| Crystal | Symmetry | Functional | Result |
|---|---|---|---|
| Cu₃Al | P6₃/mmc | r2SCAN | volume of the conventional unit cell 96.47 Å³; number of formula units Z 2 |
| TiCu2Ir | Fm-3m | HSE06 | cell volume (16 atoms) 212.3 Å³ |
| Ag8In3Au | R3m | HSE06 | cell volume V (hexagonal axes, 36 atoms) 723.4 Å³ |
| Hf₃Si₃N₈ | R3 | CHGNet 0.3.0 (machine-learned potential) | volume of the conventional unit cell (hexagonal axes, Z = 3) 503.5 Å³; volume per atom 11.99 Å³ |
| BaCu2O2 | Pna21 | r2SCAN | unit cell volume 383.4 Å³; number of atoms in the cell 20 |
| SnGeN2 | R3m | PBEsol | unit cell volume (hexagonal axes) 197.7 Å³; number of formula units Z 3 |
| NiAs-type barium monoxide | - | r2SCAN | unit-cell volume 83.53 Å³; number of formula units Z 2 |
| ZrTiN₂ | R3̄m | optB88-vdW | unit-cell volume (hexagonal axes, 12 atoms) 130.3 Å³; volume per atom 10.86 Å³ |
| Hf₂OsBi | P4/mmm | r2SCAN | unit cell volume 84.60 Å³; number of atoms in the cell 4; volume per atom 21.15 Å³ |
| Cd₈O₅SeTe₂ | Pmm2 | PBEsol | volume of the unit cell 330.5 Å³; number of atoms in the cell 16; volume per atom 20.66 Å³ |
| HfZr₄WN₆ | P3m1 | r2SCAN | unit cell volume (12 atoms) 139.3 Å³; volume per atom 11.61 Å³ |
| FeB-type YNi | Pnma | rVV10 | cell volume V 163.5 Å³; number of formula units Z 4 |